Q: What does r²SCAN give for orthorhombic Zr2PdPt [Pmn2_1]?
A: The calculated energy gap including spin-orbit interaction is 0.00 eV.

Task: estimate the G0W0 with the Bethe-Salpeter equation (from r2SCAN) result for Be15Al4O21 [P31m].
Answer: calculated optical gap E_opt from G_0W_0 plus the Bethe-Salpeter equation 9.74 eV and calculated exciton binding energy included in the optical gap 0.78 eV

Task: estimate the HSE06 + spin-orbit coupling result for the Ga0.5625Al0.4375P/AlSb0.0625P0.9375 heterojunction on GaP(001).
Answer: conduction-band offset (AlSb0.0625P0.9375 minus Ga0.5625Al0.4375P) -0.376 eV, valence-band offset (Ga0.5625Al0.4375P minus AlSb0.0625P0.9375) -0.098 eV, calculated bandgap of Ga0.5625Al0.4375P 2.216 eV and calculated bandgap of AlSb0.0625P0.9375 1.742 eV

Task: estimate the r2SCAN+rVV10 with dielectric-dependent hybrid r2SCAN band edges result for the InGaAs2(112) [zincblende (110)]/cubic CdSe(110) interface, lattice match 2 (remark: not checked against measurements).
Answer: valence-band offset (InGaAs2 minus CdSe) 1.05 eV and conduction-band offset (InGaAs2 minus CdSe) -0.12 eV

Task: estimate the r2SCAN-L result for Nb3Ni2 [I4/mmm] (on the lattice of Nb3Pd2).
Answer: average DOS within approximately ±0.2 eV of the Fermi level 1.059 states/eV per atom

Q: What does rev-vdW-DF2 give for monoclinic Hf3SSe3Te2 [Cm] (under biaxial strain of +1.6% in the (100) plane, other dimensions fixed)?
A: The calculated Eg is 0.0 eV.

Task: estimate the r²SCAN result for monoclinic RbEu2F8 [C2/m].
Answer: phonon band centre 217 cm^-1, Debye temperature from the first moment of the phonon density of states 416 K, widest phononic band gap 0 cm^-1, zero-point energy 40.4 meV atom⁻¹ and specific heat at constant volume at 298 K 0.455 J g⁻¹ K⁻¹

Task: estimate the GGA-PBEsol result for half-Heusler MgPdSb (331) [F-43m].
Answer: surface formation energy 1.0 J/m2

Q: What does HSE give for β-YbPdSn?
A: The calculated Eg is 0.0 eV.

Experimentally, K3B6O10Br (R3m) has a = 10.115, c = 8.859 Å (single crystal).
Q: What does r²SCAN give for K3B6O10Br [R3m]?
A: The a-axis lattice constant is 10.114 angstrom and the c-axis length is 8.859 angstrom.

Task: estimate the r2SCAN+rVV10 result for triclinic C12H12Br2CuN2O3 [P-1].
Answer: volume per atom 10 Å³ per atom

Q: What does r2SCAN+U give for monoclinic LaMnO4 [P2_1/c] (temperature: 600 K)?
A: The heat-carrier mean free path (median) is 6.0 nm, the median group velocity of heat-carrying phonons is 2.3 km s⁻¹ and the median relaxation time of heat-carrying phonons is 2.0 ps.

Q: What does HSE give for orthorhombic BaLaAuTe2S (130) [Cmcm] (Au termination above S, from the bulk band edges)?
A: The E_vac − E_VBM is 4.5 eV.

Q: What does r2SCAN+rVV10 with HSE06 band edges give for interstitial H in V2O3(SeO3)2 [P21/c] (remark: further charges may be stable)?
A: The (0/+1) level relative to the valence band maximum is 2.40 eV and the (0/+1) level's depth below the conduction band minimum is 0.90 eV.

Task: estimate the r²SCAN result for a Eu substitutional on Sr in rhombohedral Sr2MgRhO6 [R-3] (1 out of 6) (remark: not the ground state).
Answer: average DOS within approximately ±0.4 eV of the Fermi level 0.293 states/eV per atom, electron spin polarization in an energy window around EF -41.21 %, net spin magnetisation per cell 14.42 Bohr magnetons and max. atomic spin moment ms 6.207 Bohr magnetons

Task: estimate the BEEF-vdW result for a Pd substitutional on Au in tetragonal TiAu2Cu [P4/mmm] (1 out of 16) (remark: doubtful: it includes the strain energy of another functional's geometry).
Answer: ΔE_sub -0.3 eV

Q: What does r2SCAN+U give for monoclinic Ba2CmWO6 [C2/m]?
A: The E_hull is 10 meV atom⁻¹, the D_calc is 8.56 g/cm³ and the total moment μ_tot is 0.00 μB per formula unit.

Q: What does HSE give for the O vacancy in a-ZrSiO4 (arithmetic mean over sites) (remark: this method failed its lab check; a learned potential made the glass)?
A: The (-2/-1) level relative to the valence band maximum is 5.19 eV, the (-2/-1) level's depth below the conduction band minimum is 0.38 eV, the (0/+2) level relative to the valence band maximum is 4.04 eV and the (0/+2) level's depth below the conduction band minimum is 1.53 eV.

Task: estimate the r²SCAN result for the 99Ru Mössbauer spectrum of Mg2Ru5GeSi2 [P4/mbm].
Answer: average isomer shift relative to Ru metal -0.48 mm/s

Q: What does r²SCAN give for Mn3PdSi [P212121]?
A: The G-modulus is 55 GPa and the Young's modulus (Y) is 143 GPa.

Task: estimate the PBEsol + spin-orbit coupling result for cubic LaIr2 [Fd-3m].
Answer: ωp 2.3 eV, vF,rms 0.24 ×10⁶ m/s, DOS at EF summed over both spin channels 0.61 per eV per atom, electron-phonon coupling strength 0.47, transport electron-phonon coupling constant 0.51 and energy below which phonons contribute 50% of the transport coupling constant λtr 10 meV

Q: What does HSE give for tetragonal niobium(V) oxychloride (NbOCl3) [P4_2/mnm]?
A: The optical permittivity ε_opt is 3.99, the refractive index is 2.00, the optical anisotropy Δn is 0.240, the below-gap reflectance is 0.111 and the αe is 13.4 Å³ per formula unit.

Q: What does r2SCAN+rVV10 give for monoclinic InAl2Br8 [C2/m]?
A: The E_hull is 66 meV atom⁻¹, the cohesion energy is 3.10 eV atom⁻¹ and the D_calc is 3.74 g/cm³.

Task: estimate the r2SCAN with HSE06 band edges result for a native Sr interstitial in rhombohedral Sr2O(CN2) [R-3m] (remark: further charges may be stable).
Answer: (+1/+2) level relative to the valence band maximum 2.85 eV, (+1/+2) level's depth below the conduction band minimum 2.07 eV, (0/+1) level relative to the valence band maximum 3.41 eV and (0/+1) level's depth below the conduction band minimum 1.51 eV